First-principles data

- Ti4CoAg3 in P4/mmm: PBEsol (remark: doubtful: it relaxed to a cell whose proportions differ from the given one's by over 8%) unit cell volume (Z = 1) 123.0 Å³
- Cu3Pd3In2SnSb in Pm, No. 6: MACE-MPA-0 (machine-learned potential) unit cell volume (Z = 1) 185.1 Å³
- TiNb3Ni4 in I4mm, No. 107: PBEsol unit cell volume (16 atoms) 221.5 Å³
- In2Ga2AsN3 in Fmm2, No. 42: PBE unit cell volume (32 atoms) 535.5 Å³, volume per atom 16.73 Å³